Q: What does a calculation of effective masses (r²SCAN on HSE06's structure, without spin-orbit coupling) give for CaLuON (P4/mmm)?
A: The splitting between the spin-up and spin-down valence band maxima is 0.00 eV and the average effective mass of the heavier carrier (r2SCAN) is 0.36 m₀.